First-principles data

| Formula | Symmetry | Functional | Result |
|---|---|---|---|
| SrZnPdF6 | No. 149 | DFT-r2SCAN | cell volume V (Z = 1) 135.4 Å³ |
| NbMn2Ni | No. 166 | DFT-PBE | volume of the unit cell (hexagonal axes, 36 atoms) 472.0 Å³; volume per atom 13.11 Å³ |
| VTe (vanadium monotelluride) | No. 63 | DFT-PBEsol | unit cell volume (Z = 4) 165.4 Å³ |
| MgNi3Cu2 | No. 160 | DFT-r2SCAN | cell volume V (hexagonal axes, Z = 3) 219.8 Å³; volume per atom 12.21 Å³ |
| NbV | No. 221 | DFT (LDA) | volume of the unit cell 30.10 Å³; number of formula units Z 1 |
| K2SnI6 | No. 87 | r²SCAN+rVV10 | unit cell volume (Z = 2) 726.5 Å³ |
| ScTiPd4Al2 | P4/mmm | MACE-MPA-0 (machine-learned potential) | unit cell volume 126.8 Å³; number of atoms in the cell 8 |
| CaGa2S4 | Cccm | r²SCAN+rVV10 | unit-cell volume 608.7 Å³; number of atoms in the cell 28 |